Computed values

Formula, Space group, System, Theory, Remark, Result
hexagonal FeB, "P-6m2, no. 187", -, PBEsol+DMFT, -, largest local d moment surviving at long times in the paramagnet 0.165 Bohr magnetons; largest instantaneous d-electron local moment 1.639 Bohr magnetons; quasiparticle mass enhancement 1.380
W2RhB2, P4/mbm, -, r2SCAN meta-GGA, -, 5d-projected electron count per W site in the occupied bands 4.8; occupied W 5d band centre relative to EF -3.63 eV; 4d-projected electron count per Rh site in the occupied bands 8.0; occupied Rh 4d band centre relative to EF -4.13 eV; 2p-projected electron count per B site in the occupied bands 2.6; occupied B 2p band centre relative to EF -5.12 eV
Y2Co, C2/m, -, r2SCAN meta-GGA, -, ρλ figure of merit along the worst transport axis 59.7 ×10⁻¹⁶ Ω m²
cubic Zn4Te3Se, "P-43m, no. 215", "Te 3d core level, reference: NiTe2, in space group 164", r2SCAN meta-GGA, -, binding energy below the valence band edge 572.25 eV; core-electron binding energy shift (ΔCEBE) -0.37 eV; initial-state contribution to the binding energy shift -1.42 eV; screening contribution to the core-level shift 1.04 eV
Cu6Sn5(001)/HgCdTe2(100) [zincblende (110)] interface, -, -, r²SCAN+rVV10, this method failed a lab check: work of separation, interfacial work of separation 0.81 J m-2
monoclinic Sc3ZnGa3, "C2/m, no. 12", -, r2SCAN meta-GGA, -, "Drude plasma frequency 2.56 eV; vF,rms 3.21 ×10⁵ m/s; bulk resistivity × electron mean free path 25.7 ×10⁻¹⁶ Ω m²; minimum plasma energy ħω_p 2.18 eV; Drude plasma energy (maximum over directions) 2.75 eV; ρλ product along the best axis 22.7 ×10⁻¹⁶ Ω m²"
hexagonal V5Ge3B, "P63/mcm, no. 193", non-spin-polarized, r2SCAN meta-GGA, -, volume 12.6 Å^3/atom
ZrSiO4, I41/amd, -, HSE06 hybrid DFT, -, calculated direct gap Eg^dir 6.73 eV
tetragonal SrAg2S2, "I41/amd, no. 141", -, r2SCAN meta-GGA, -, frequency ω of the strongest infrared-active mode 186 cm-1; IR intensity of the most intense mode 422 km/mol; total integrated IR intensity 1018 km/mol; wavenumber of the highest-lying longitudinal polar phonon 362 cm-1
Ga2Se3(010)/BaSrTi2O6(100) [perovskite (110)] interface, -, -, r²SCAN+rVV10, -, interfacial work of separation 0.739 J m-2; shortest nearest-neighbour distance across the interface 1.89 Å; interface dipole barrier 1.68 eV
Y4ZnAl12, Im-3m, -, r2SCAN meta-GGA, -, heat of formation -0.40 eV per atom
Sc2C(01-11)/AlN(10-10) interface, -, -, r²SCAN+rVV10, this method failed a lab check: work of separation, interfacial work of separation 2.33 J m-2
CsTlPuTe3, P21/m, -, r²SCAN+rVV10, -, density of electronic states at εF 0.37 per eV per atom
hexagonal TlV3O6(SeO3)2, "P63, no. 173", -, r²SCAN+SOC, -, spin splitting of the valence band 0.00 meV; energy separation of the spin-split conduction bands 13 meV; spin-splitting parameter α of the conduction band 0.07 eV Å
tetragonal Zn2SiTe4, "P-42m, no. 111", -, r²SCAN+rVV10, -, Vzz(Zn) 2.01 ×10²¹ V/m²; Zn-site field-gradient asymmetry parameter 0.60; Zn NQCC (absolute value) 5.94 MHz; highest zero-field quadrupole resonance frequency of the Zn nuclei 1.68 MHz; Vzz(Si) -0.69 ×10²¹ V/m²; Si-site field-gradient asymmetry parameter 0.00
rhombohedral Cr4Se3S3, "R3, no. 146", at a temperature of 600 K, r2SCAN meta-GGA, -, lattice thermal conductivity 4.4 W/m·K; isotopically pure lattice thermal conductivity 4.4 W/m·K; κ_lat (grain size 100 nm) 3.1 W/m·K; thermal diffusivity due to phonons 2.0 mm²/s; constant-volume heat capacity 2.16 MJ/(m³ K); anharmonic phonon line width in % of frequency (heat-capacity-weighted average) 1.5
Ag3Bi3SnSe8, R-3m, -, r²SCAN+rVV10, -, ratio of bulk to shear moduli (K/G) 2.51; vl 3.43 km/s; shear sound velocity 1.75 km/s; average speed of sound 1.96 km/s; Debye temperature 198 K; lower limit of lattice thermal conductivity 0.44 W/m·K
hexagonal MoSTe, "P63mc, no. 186", -, r²SCAN+D3(BJ), -, elastic stiffness coefficient c33 62.71 GPa; elastic stiffness coefficient c44 20.94 GPa; ν_VRH 0.209
Ca2PdPt3, R-3m, -, r2SCAN meta-GGA, -, minimum Pd–Pt interatomic distance 2.71 Å; shortest Pt–Pt distance 2.71 Å; minimum Ca–Pt interatomic distance 3.17 Å
tetragonal FeTiO4, "I-4m2, no. 119", -, r²SCAN+U, -, Bader partial charge averaged over Fe sites 2.01 e; Bader partial charge averaged over Ti sites 2.41 e; Bader partial charge averaged over O sites -1.11 e
Ag2MgMnO4, P2/c, -, r2SCAN meta-GGA, -, B0 143 GPa
V4Cr, R-3m, -, r2SCAN meta-GGA, -, average interband ε₂ between 800 and 2500 nm 41
BiInO3, Pnma, "(010) surface, ending in half a plane of BiO over O", r2SCAN meta-GGA, -, energy of occupied surface states above the valence band maximum 0.10 eV; mean in-plane tensile surface stress 1.9 N/m
rhombohedral SnGeTe2, "R-3m, no. 166", -, HSE06+SOC, -, "σ/τ (undoped, 300 K) 0.028 ×10¹⁸ per Ω m s; σ/τ (undoped, 600 K) 0.79 ×10¹⁸ per Ω m s; σ/τ (undoped, 900 K) 4.0 ×10¹⁸ per Ω m s"
monoclinic C4H5LiO2, "C2/c, no. 15", "(40-1)-oriented surface, top layer H (out of H2C), then HC (out of H2C) and LiH2C2O, from the bulk band edges", HSE06 hybrid DFT, -, surface ionisation energy 6.89 eV
orthorhombic Mn3O5F, "Pmn21, no. 31", -, HSE06 hybrid DFT, -, calculated band gap in one spin channel 3.54 eV
triclinic Pd3Ag5Au2, "P-1, no. 2", -, r2SCAN meta-GGA, -, ρλ figure of merit along the worst transport axis 15.0 ×10⁻¹⁶ Ω m²
trigonal Y3GeSe2, "P-3m1, no. 164", -, r2SCAN meta-GGA, -, Y 4d PDOS at EF (states/eV/Y atom) 0.44; Ge 4s PDOS at EF (states/eV/Ge atom) 0.003; Ge 4p PDOS at EF (states/eV/Ge atom) 0.13; Se 4p PDOS at EF (states/eV/Se atom) 0.064
Ta4NbS8, P63/mmc, -, r2SCAN meta-GGA, -, avg. Bader vol. (Ta) 13.2 Å3; avg. Bader vol. (Nb) 14.2 Å3; avg. Bader vol. (S) 22.0 Å3
orthorhombic SrIn, "Fdd2, no. 43", -, r2SCAN meta-GGA, -, Sr 4d PDOS at EF (states/eV/Sr atom) 0.15; In 5s PDOS at EF (states/eV/In atom) 0.016; In 5p PDOS at EF (states/eV/In atom) 0.13
amorphous InGaZnO4, -, "C on Ga's site, mean over sites", HSE06 hybrid DFT, this method failed its lab check; a learned potential made the glass; only 1 of 6 sites gave a value, transition level ε(+1/0) measured from the VBM 3.43 eV; donor ionization energy (+1/0) -0.64 eV; acceptor ionization energy (0/−1) 3.01 eV; transition level ε(0/−1) measured down from the CBM -0.23 eV
Mg6NiO8, Fm-3m, -, HSE12, -, ν_VRH 0.203; longitudinal acoustic velocity (polycrystalline average) 9.071 km/s; S-wave velocity of the polycrystalline material 5.535 km/s; Debye temperature from elastic wave velocities 858.5 K